Simulation summary

Compound; Space group; Case; Theory; Remark; Result
Ge; -; phosphorus diffusing interstitially, +1 charge state; DFT-HSE06; -; migration barrier (in all three dimensions) 0.38 eV
AlN; P63mc; Co migration by the interstitial mechanism, wurtzite, charge +1, unpaired electrons: 2; DFT-r2SCAN; -; "migration barrier (within the (0 0 1) plane) 1.55 eV; upper bound on the migration barrier (in all three dimensions) 2.41 eV"
ZnTe; F-43m; N migration by the interstitial mechanism, zinc-blende, charge 0, unpaired electrons: 1; DFT-r2SCAN; The search reached its limit of time before it had tried every likely hop, so a lower path is likelier than usual; migration barrier (in all three dimensions) 0.80 eV
GaAs; -; tungsten diffusing interstitially, neutral; DFT-HSE06; "At the highest saddle the closed shell isn't the lowest electronic state; If the spin changes on the way, to 2 unpaired electrons, the barrier in r2SCAN in the smaller cell could be as low as 1.54 eV"; migration barrier (in all three dimensions) 2.01 eV
SiC; -; Pt migration by the interstitial mechanism, 4H, charge 0; DFT-HSE06; this method missed its lab check; migration barrier (within the (0 0 1) plane) 0.85 eV
GaN; -; Br migration by the interstitial mechanism, wurtzite, charge -1; CCSD(T) embedded in RPA+; this method missed its lab check; migration barrier (in all three dimensions) 1.49 eV
SiO2; -; Au migration by the interstitial mechanism, α-quartz, charge -1; RPA+ on r2SCAN's orbitals; this method missed its lab check; migration barrier (along [0 0 1]) 0.40 eV
Sn2Sr3O7; Cmcm, orthorhombic; strontium diffusing interstitially, ion charge: 2, path: the easiest; r2SCAN on a learned potential's paths; -; migration barrier 1.12 eV
La2SiO5; P21/c; La migration by the vacancy mechanism, charge: 3, path: the easiest; r2SCAN on a learned potential's paths; -; migration barrier 2.20 eV
HfZrO4; -; In migration by the interstitial mechanism, ordered ferroelectric, charge +3; RPA+ on HSE06's orbitals; "r2SCAN's barrier changed by +0.40 eV from the smaller supercell to the larger, so it may not be converged in the cell's size; r2SCAN's value in the smaller cell, where this and the later corrections are taken, differs from the larger cell's by 0.41 eV; this method missed its lab check"; migration barrier (along [1 0 0]) 2.24 eV
zinc blende BAs; -; vanadium diffusing interstitially, neutral, unpaired electrons: 1; DFT-r2SCAN; "If the spin changes on the way, to 3 unpaired electrons, the barrier in r2SCAN could be as low as 2.75 eV; If the spin changes on the way, to 3 unpaired electrons, the barrier in HSE06 could be as low as 2.60 eV"; migration barrier (in all three dimensions) 3.06 eV
orthorhombic Si2N2O; -; vanadium diffusing interstitially, +2 charge state, unpaired electrons: 3; DFT-r2SCAN; this method missed its lab check; migration barrier (along [0 0 1]) 0.70 eV
BN; -; H migration by the interstitial mechanism, hexagonal, charge -1; RPA+ on HSE06's orbitals; this method missed its lab check; migration barrier (within the (0 0 1) plane) 0.44 eV
CaF2; Fm-3m; Sb migration by the interstitial mechanism, fluorite-type, charge -1; DFT-r2SCAN; The lowest form's or the saddle's largest moves, in the smaller cell and then in HSE06, add up to over 0.8 Å, so HSE06's value is less sure; migration barrier (in all three dimensions) 0.36 eV
ordered zinc blende GaInAs2; -; carbon diffusing interstitially, neutral, unpaired electrons: 2; DFT-HSE06; "The search reached its limit of time before it had tried every likely hop, so a lower path is likelier than usual; In r2SCAN, with 0 unpaired electrons, a form that isn't compact lies up to 0.2 eV below the one that the barrier counts from; In r2SCAN, at the highest saddle, a mostly filled level lies 0.22 eV above the host's conduction edge, so with that method's gap the defect may not hold this charge there; In HSE06 the form with 0 unpaired electrons is 0.08 eV lower, and its own barrier is 0.68 eV"; migration barrier (within the (0 0 1) plane) 0.69 eV
CdTe; -; diffusion of cadmium-site lithium via cadmium vacancies, -3 charge state; DFT-HSE06; The guest and the vacancy have formal charges of one sign, so they may repel, and be kept together only by the definition; "migration barrier (in all three dimensions) 0.98 eV; top of the highest hop in which the guest moves 0.57 eV"